crystal & space group & functional & result \\
\hline
BiAuCu & P$\bar{3}$m1, no. 164 & r2SCAN+rVV10 & Bi 6p electron count per atom (filled states) 3.3; barycentre of the filled part of the Bi 6p band referenced to the Fermi energy -2.94 eV \\
Pnma CaH2(100) on Pmc21 InGaN2(110) [wurtzite (10-10)] & - & r2SCAN+rVV10 & work of separation 1.53 J m⁻²; smallest cross-interface atomic separation 1.65 Å; dipole potential step across the interface -1.06 eV \\